Calculations on CsRbLa2O4 in P-6m2 (-3% uniaxial strain along [1-100], other dimensions held) with DFT-r2SCAN yield a median energy of the optical transitions of 9.180 eV, an energy relative to the unstrained cell of 9.401 meV/atom and a uniaxial stress, positive in tension of -4.842 GPa.
With r2SCAN+rVV10, we obtain for K₂PrErSe₄ in P2/m a distance to the next valence band of 0.00 eV.
Calculations on Ag₂CdSiTe₃S in Cm with r2SCAN+rVV10 yield a field gradient Vzz (S) of 10.1 ×10²¹ V/m², a field gradient's asymmetry (S) of 0.28, a quadrupole coupling size (S) of 16.9 MHz and a highest NQR line (S) of 8.57 MHz.
With DFT-HSE06, we obtain for Ag₂HgSnTeS₃ in Cm a calculated least direct gap of 0.66 eV.